DFT results

Hf2Ge (space group P-62m) by r2SCAN → wavelength of the dip in reflectivity 390 nm, dip reflectance 37 %
rock-salt ZnO (space group #225) by PBEsol+D3(BJ) → electron band mass 0.19 m₀; vs experimental value: ZnO (P63mc): electron mass = 0.26 m_e
Ba9Nb2O(CN2)N8 (space group P-1) by r2SCAN → elastic stiffness C45 -1.4 GPa, elastic stiffness C46 -0.4 GPa, elastic stiffness C56 0.6 GPa
Pt5IrNi4 (space group #123) by r2SCAN → shortest Ni–Pt bond length 2.62 Å, distance between nearest iridium atoms 2.72 Å
spessartine (Al2Mn3Si3O12) by r2SCAN+U → rms atomic displacement of manganese per Cartesian direction at 0 K 0.046 Å, rms atomic displacement of aluminum per Cartesian direction at 0 K 0.042 Å, rms atomic displacement of silicon per Cartesian direction at 0 K 0.038 Å, rms atomic displacement of oxygen per Cartesian direction at 0 K 0.052 Å
amorphous C80H20 at 2.796 g/cm³ by r2SCAN+rVV10 (remark: a learned potential made the glass; the glass is under strong stress) → constant-volume specific heat (harmonic approximation, 500 K) 1.33 J/(g K), constant-volume specific heat (harmonic approximation, 600 K) 1.55 J/(g K)
MgNb2S4 (space group Pnnm), (100) surface, ending in 2 S over MgNb2, from the bulk band edges by HSE06 → surface electron affinity (EA) 3.95 eV
TiZnCu2S4 (space group #121) by HSE06 + spin-orbit coupling → undoped electrical conductivity over relaxation time at 900 K 0.00043 ×10¹⁸ per Ω m s
Pa3NaRb3Se8 (space group #166) by r2SCAN+rVV10 → absolute value of the spin moment μS at the Pa site (SOC included) 0.86 μB, net spin magnetic moment including spin–orbit interaction 2.78 μB per formula unit
CuPdSb4 (space group #14) by r2SCAN → cell volume per atom 22.8 Å³ per atom
Ca3(BO3)2 (space group R-3c) by r2SCAN0 → high-frequency dielectric constant 2.81, min ω_opt(Γ) 80 cm^-1, maximum zone-center phonon frequency with LO-TO splitting 1417 cm^-1
Cu2AuF6 (space group P-1) by r2SCAN → energy above the convex hull 139 meV atom⁻¹, energy of cohesion 3.27 eV/atom, ρ 5.99 g/cm3, formation enthalpy with spin-orbit coupling -1.446 eV/atom